Simulation summary

Compound	Space group	System	Theory	Remark	Result
rhombohedral perovskite potassium niobate	-	hole carriers	r²SCAN + SOC	-	peak thermoelectric power factor per relaxation time at room temperature 39 ×10¹⁰ W/(m K² s); peak thermoelectric power factor per relaxation time at 600 K 70 ×10¹⁰ W/(m K² s); peak thermoelectric power factor per relaxation time at 900 K 91 ×10¹⁰ W/(m K² s)
LaCuMg2S4	Cmcm	holes	r²SCAN + SOC	-	peak thermoelectric power factor per relaxation time at room temperature 6.8 ×10¹⁰ W/(m K² s); peak thermoelectric power factor per relaxation time at 600 K 17 ×10¹⁰ W/(m K² s); peak thermoelectric power factor per relaxation time at 900 K 27 ×10¹⁰ W/(m K² s)
FeSi4P4	P1	holes	HSE06 + SOC	-	peak relaxation-time-normalized power factor at room temperature with S at least 100 μV K⁻¹ in absolute value 7.8 ×10¹⁰ W/(m K² s)
monoclinic YTaO4 (yttrium tantalate)	#14	negative charge carriers (e⁻)	r²SCAN + SOC	-	peak thermoelectric power factor per relaxation time at room temperature 9.9 ×10¹⁰ W/(m K² s); peak thermoelectric power factor per relaxation time at 600 K 21 ×10¹⁰ W/(m K² s); peak thermoelectric power factor per relaxation time at 900 K 31 ×10¹⁰ W/(m K² s)
rhombohedral Ag2GeTeO6	#146	hole carriers	HSE06 + SOC	-	peak thermoelectric power factor per relaxation time at room temperature 34 ×10¹⁰ W/(m K² s); peak thermoelectric power factor per relaxation time at 600 K 54 ×10¹⁰ W/(m K² s); peak thermoelectric power factor per relaxation time at 900 K 57 ×10¹⁰ W/(m K² s)
orthorhombic BaS3 (barium trisulfide)	#18	negative charge carriers (e⁻)	HSE06 + SOC	-	peak thermoelectric power factor per relaxation time at room temperature 4.6 ×10¹⁰ W/(m K² s); peak thermoelectric power factor per relaxation time at 600 K 13 ×10¹⁰ W/(m K² s); peak thermoelectric power factor per relaxation time at 900 K 26 ×10¹⁰ W/(m K² s)
hexagonal NiTm2As2	#194	hole carriers	r²SCAN + SOC	The undoped crystal's own electrons and holes change the coefficient by 10 μV/K or more up to 10²¹ per cm³ at 300 K, up to 10²¹ at 600 K and up to 10²¹ at 900 K, and the second set's often at heavier doping and lower temperature too. Those values, of which some even have their sign reversed, hang on the overlap, and on giving electrons and holes the same relaxation time. r2SCAN can close a real gap. In the DFT code and without spin-orbit coupling, HSE06 gives these bands no gap	peak thermoelectric power factor per relaxation time at room temperature 0.0025 ×10¹⁰ W/(m K² s)
orthorhombic lead antimonate	#46	negative charge carriers (e⁻)	r²SCAN + SOC	-	peak thermoelectric power factor per relaxation time at room temperature 6.9 ×10¹⁰ W/(m K² s); peak thermoelectric power factor per relaxation time at 600 K 18 ×10¹⁰ W/(m K² s); peak thermoelectric power factor per relaxation time at 900 K 29 ×10¹⁰ W/(m K² s)
rhombohedral Sr2CaAs2O8	#166	hole carriers	r²SCAN + SOC	-	peak thermoelectric power factor per relaxation time at room temperature 16 ×10¹⁰ W/(m K² s); peak thermoelectric power factor per relaxation time at 600 K 28 ×10¹⁰ W/(m K² s); peak thermoelectric power factor per relaxation time at 900 K 31 ×10¹⁰ W/(m K² s)
tetragonal Al2SeS2	#109	negative charge carriers (e⁻)	r²SCAN + SOC	-	peak thermoelectric power factor per relaxation time at room temperature 2.5 ×10¹⁰ W/(m K² s); peak thermoelectric power factor per relaxation time at 600 K 9.9 ×10¹⁰ W/(m K² s); peak thermoelectric power factor per relaxation time at 900 K 17 ×10¹⁰ W/(m K² s)
cubic Ca6GeO8	#225	negative charge carriers (e⁻)	r²SCAN + SOC	-	peak thermoelectric power factor per relaxation time at room temperature 2.7 ×10¹⁰ W/(m K² s); peak thermoelectric power factor per relaxation time at 600 K 7.5 ×10¹⁰ W/(m K² s); peak thermoelectric power factor per relaxation time at 900 K 14 ×10¹⁰ W/(m K² s)
SbO2	Pna21	holes	HSE06 + SOC	-	peak thermoelectric power factor per relaxation time at room temperature 8.0 ×10¹⁰ W/(m K² s); peak thermoelectric power factor per relaxation time at 600 K 17 ×10¹⁰ W/(m K² s); peak thermoelectric power factor per relaxation time at 900 K 22 ×10¹⁰ W/(m K² s)
orthorhombic GaVO4 (gallium vanadate)	#63	hole carriers	HSE06 + SOC	-	peak thermoelectric power factor per relaxation time at room temperature 7.3 ×10¹⁰ W/(m K² s); peak thermoelectric power factor per relaxation time at 600 K 23 ×10¹⁰ W/(m K² s); peak thermoelectric power factor per relaxation time at 900 K 35 ×10¹⁰ W/(m K² s)
cubic ordered Ga0.25Al0.75As	#215	negative charge carriers (e⁻)	r²SCAN + SOC	-	peak relaxation-time-normalized power factor at room temperature with S at least 100 μV K⁻¹ in absolute value 1.7 ×10¹⁰ W/(m K² s); peak relaxation-time-normalized power factor at 600 K with S at least 100 μV K⁻¹ in absolute value 26 ×10¹⁰ W/(m K² s)
Ba2Ca2P2S	I4/mmm	electrons	r²SCAN + SOC	The undoped crystal's own electrons and holes change the coefficient by 10 μV/K or more up to 10¹⁸ per cm³ at 900 K, and the second set's often at heavier doping and lower temperature too. Those values hang on the gap, and on giving electrons and holes the same relaxation time. r2SCAN usually makes a gap too narrow. HSE06 gives these bands a gap of 1.13 eV	peak thermoelectric power factor per relaxation time at room temperature 3.3 ×10¹⁰ W/(m K² s); peak thermoelectric power factor per relaxation time at 600 K 9.0 ×10¹⁰ W/(m K² s); peak thermoelectric power factor per relaxation time at 900 K 15 ×10¹⁰ W/(m K² s)
orthorhombic Ba2GeS4	#62	hole carriers	r²SCAN + SOC	-	peak thermoelectric power factor per relaxation time at room temperature 17 ×10¹⁰ W/(m K² s); peak thermoelectric power factor per relaxation time at 600 K 35 ×10¹⁰ W/(m K² s); peak thermoelectric power factor per relaxation time at 900 K 44 ×10¹⁰ W/(m K² s)
K2MoO2S2	C2/c	holes	r²SCAN + SOC	-	peak thermoelectric power factor per relaxation time at room temperature 12 ×10¹⁰ W/(m K² s); peak thermoelectric power factor per relaxation time at 600 K 21 ×10¹⁰ W/(m K² s); peak thermoelectric power factor per relaxation time at 900 K 24 ×10¹⁰ W/(m K² s)
hexagonal ZnKAs	#194	negative charge carriers (e⁻)	HSE06 + SOC	-	peak relaxation-time-normalized power factor at 600 K with S at least 100 μV K⁻¹ in absolute value 4.1 ×10¹⁰ W/(m K² s)
Cs4PbCl6	R-3c	holes	HSE06 + SOC	The holes are so heavy that they may hop rather than move in bands, which the calculation assumes	peak thermoelectric power factor per relaxation time at room temperature 5.7 ×10¹⁰ W/(m K² s); peak thermoelectric power factor per relaxation time at 600 K 5.0 ×10¹⁰ W/(m K² s); peak thermoelectric power factor per relaxation time at 900 K 4.0 ×10¹⁰ W/(m K² s)
KLuS2	R-3m	electrons	r²SCAN + SOC	-	peak thermoelectric power factor per relaxation time at room temperature 13 ×10¹⁰ W/(m K² s); peak thermoelectric power factor per relaxation time at 600 K 35 ×10¹⁰ W/(m K² s); peak thermoelectric power factor per relaxation time at 900 K 64 ×10¹⁰ W/(m K² s)
tetragonal Hf2Ba3S7	#139	negative charge carriers (e⁻)	HSE06 + SOC	-	peak thermoelectric power factor per relaxation time at room temperature 5.4 ×10¹⁰ W/(m K² s); peak thermoelectric power factor per relaxation time at 600 K 15 ×10¹⁰ W/(m K² s); peak thermoelectric power factor per relaxation time at 900 K 23 ×10¹⁰ W/(m K² s)
tetragonal PbS2 (lead(IV) sulfide)	#140	negative charge carriers (e⁻)	HSE06 + SOC	-	peak thermoelectric power factor per relaxation time at room temperature 6.9 ×10¹⁰ W/(m K² s); peak thermoelectric power factor per relaxation time at 600 K 18 ×10¹⁰ W/(m K² s); peak thermoelectric power factor per relaxation time at 900 K 31 ×10¹⁰ W/(m K² s)
monoclinic MgCu2SiTeSe3	#8	negative charge carriers (e⁻)	HSE06 + SOC	-	peak relaxation-time-normalized power factor at room temperature with S at least 100 μV K⁻¹ in absolute value 1.6 ×10¹⁰ W/(m K² s); peak relaxation-time-normalized power factor at 600 K with S at least 100 μV K⁻¹ in absolute value 7.6 ×10¹⁰ W/(m K² s); peak relaxation-time-normalized power factor at 900 K with S at least 100 μV K⁻¹ in absolute value 25 ×10¹⁰ W/(m K² s)
LiAuF4	C2/c	holes	r²SCAN + SOC	The holes are so heavy that they may hop rather than move in bands, which the calculation assumes	peak thermoelectric power factor per relaxation time at room temperature 13 ×10¹⁰ W/(m K² s); peak thermoelectric power factor per relaxation time at 600 K 13 ×10¹⁰ W/(m K² s); peak thermoelectric power factor per relaxation time at 900 K 11 ×10¹⁰ W/(m K² s)
monoclinic Ca3Li4Si2N6	#12	hole carriers	r²SCAN + SOC	-	peak thermoelectric power factor per relaxation time at room temperature 14 ×10¹⁰ W/(m K² s); peak thermoelectric power factor per relaxation time at 600 K 28 ×10¹⁰ W/(m K² s); peak thermoelectric power factor per relaxation time at 900 K 39 ×10¹⁰ W/(m K² s)
orthorhombic HfScCuSe4	#74	negative charge carriers (e⁻)	r²SCAN + SOC	The undoped crystal's own electrons and holes change the coefficient by 10 μV/K or more up to 10¹⁹ per cm³ at 300 K, up to 10¹⁹ at 600 K and up to 10²⁰ at 900 K, and the second set's often at heavier doping and lower temperature too. Those values hang on the gap, and on giving electrons and holes the same relaxation time. r2SCAN usually makes a gap too narrow. HSE06 gives these bands a gap of 0.47 eV	peak thermoelectric power factor per relaxation time at room temperature 4.3 ×10¹⁰ W/(m K² s); peak thermoelectric power factor per relaxation time at 600 K 16 ×10¹⁰ W/(m K² s); peak thermoelectric power factor per relaxation time at 900 K 32 ×10¹⁰ W/(m K² s)
triclinic PtSi3As2	#1	negative charge carriers (e⁻)	r²SCAN + SOC	The undoped crystal's own electrons and holes change the coefficient by 10 μV/K or more up to 10¹⁸ per cm³ at 600 K and up to 10¹⁹ at 900 K, and the second set's often at heavier doping and lower temperature too. Those values hang on the gap, and on giving electrons and holes the same relaxation time. r2SCAN usually makes a gap too narrow. HSE06 gives these bands a gap of 0.76 eV	peak thermoelectric power factor per relaxation time at room temperature 14 ×10¹⁰ W/(m K² s); peak thermoelectric power factor per relaxation time at 600 K 38 ×10¹⁰ W/(m K² s); peak thermoelectric power factor per relaxation time at 900 K 58 ×10¹⁰ W/(m K² s)
orthorhombic BeCdTe2	#31	negative charge carriers (e⁻)	HSE06 + SOC	-	peak relaxation-time-normalized power factor at 600 K with S at least 100 μV K⁻¹ in absolute value 28 ×10¹⁰ W/(m K² s)
rhombohedral Ga2LiKCs4F12	#166	hole carriers	HSE06 + SOC	The holes are so heavy that they may hop rather than move in bands, which the calculation assumes	peak thermoelectric power factor per relaxation time at room temperature 3.2 ×10¹⁰ W/(m K² s); peak thermoelectric power factor per relaxation time at 600 K 3.0 ×10¹⁰ W/(m K² s); peak thermoelectric power factor per relaxation time at 900 K 2.8 ×10¹⁰ W/(m K² s)
tetragonal ordered Mg0.5Zn0.5O	#122	negative charge carriers (e⁻)	HSE06 + SOC	-	peak thermoelectric power factor per relaxation time at room temperature 2.3 ×10¹⁰ W/(m K² s); peak thermoelectric power factor per relaxation time at 600 K 6.5 ×10¹⁰ W/(m K² s); peak thermoelectric power factor per relaxation time at 900 K 12 ×10¹⁰ W/(m K² s)
rhombohedral PrBa2SbO6	#148	hole carriers	HSE06	-	peak thermoelectric power factor per relaxation time at room temperature 27 ×10¹⁰ W/(m K² s); peak thermoelectric power factor per relaxation time at 600 K 39 ×10¹⁰ W/(m K² s); peak thermoelectric power factor per relaxation time at 900 K 45 ×10¹⁰ W/(m K² s)
bodieite (Bi2SO10Te2)	-	negative charge carriers (e⁻)	r²SCAN + SOC	-	peak thermoelectric power factor per relaxation time at room temperature 7.6 ×10¹⁰ W/(m K² s); peak thermoelectric power factor per relaxation time at 600 K 9.9 ×10¹⁰ W/(m K² s); peak thermoelectric power factor per relaxation time at 900 K 10 ×10¹⁰ W/(m K² s)